DFT results

Calculations on O-site H (H_O) in ZrSiO4 glass with hybrid DFT (HSE06) (remark: this method failed its lab check; a learned potential made the glass) yield a std. dev. of the 0/-1 charge transition level (above VBM, over sites) of 0.34 eV.

Calculations on H on O's site in amorphous ZrO2 with hybrid DFT (HSE06) (remark: this method failed its lab check; a learned potential made the glass; the carrier often lies away from the defect) yield a std. dev. of the +1/-1 charge transition level (above VBM, over sites) of 0.16 eV.

With hybrid DFT (HSE06), we obtain for a H interstitial (H_i) in Al2O3 glass (remark: this method failed its lab check; a learned potential made the glass) a std. dev. of the +1/0 charge transition level (above VBM, over sites) of 0.37 eV, a std. dev. of the 0/-1 charge transition level (above VBM, over sites) of 0.29 eV and a std. dev. of the +1/-1 charge transition level (above VBM, over sites) of 0.21 eV.

Calculations on In-site Y (Y_In) in InGaZnO4 glass with hybrid DFT (HSE06) (remark: this method failed its lab check; a learned potential made the glass) yield a std. dev. of the +1/0 charge transition level (above VBM, over sites) of 0.27 eV.

Calculations on O-site F (F_O) in Al2MgO4 glass with hybrid DFT (HSE06) (remark: this method failed its lab check; a learned potential made the glass; often metastable) yield a std. dev. of the +1/0 charge transition level (above VBM, over sites) of 0.19 eV.

With hybrid DFT (HSE06), we obtain for O-site N (N_O) in La2O3 glass (remark: this method failed its lab check; a learned potential made the glass) a std. dev. of the +1/0 charge transition level (above VBM, over sites) of 0.25 eV, a std. dev. of the 0/-1 charge transition level (above VBM, over sites) of 0.26 eV and a std. dev. of the +1/-1 charge transition level (above VBM, over sites) of 0.19 eV.

With hybrid DFT (HSE06), we obtain for N-site Cl (Cl_N) in SiN1.333 glass (remark: this method failed its lab check in oxides; a learned potential made the glass) a std. dev. of the +2/+1 charge transition level (above VBM, over sites) of 0.47 eV, a std. dev. of the +1/0 charge transition level (above VBM, over sites) of 0.67 eV and a std. dev. of the +2/0 charge transition level (above VBM, over sites) of 0.42 eV.

Calculations on a Fe interstitial (Fe_i) in HfSiO4 glass with hybrid DFT (HSE06) (remark: this method failed its lab check; a learned potential made the glass) yield a std. dev. of the +3/+2 charge transition level (above VBM, over sites) of 0.50 eV, a std. dev. of the +2/+1 charge transition level (above VBM, over sites) of 0.34 eV and a std. dev. of the +1/0 charge transition level (above VBM, over sites) of 0.24 eV.

Calculations on a Ca interstitial (Ca_i) in HfO2 glass with hybrid DFT (HSE06) (remark: this method failed its lab check; a learned potential made the glass; the carrier often lies away from the defect) yield a std. dev. of the +2/+1 charge transition level (above VBM, over sites) of 0.25 eV and a std. dev. of the +1/0 charge transition level (above VBM, over sites) of 0.26 eV.

With hybrid DFT (HSE06), we obtain for Hf-site Ti (Ti_Hf) in Al2HfO5 glass (remark: this method failed its lab check; a learned potential made the glass) a std. dev. of the 0/-1 charge transition level (above VBM, over sites) of 0.35 eV and a std. dev. of the -1/-2 charge transition level (above VBM, over sites) of 0.26 eV.

With hybrid DFT (HSE06), we obtain for Si-site Co (Co_Si) in SiO2 glass (remark: this method failed its lab check; a learned potential made the glass; HSE06 spreads holes too much in silica) a std. dev. of the +1/0 charge transition level (above VBM, over sites) of 0.15 eV, a std. dev. of the 0/-1 charge transition level (above VBM, over sites) of 0.11 eV and a std. dev. of the -1/-2 charge transition level (above VBM, over sites) of 0.15 eV.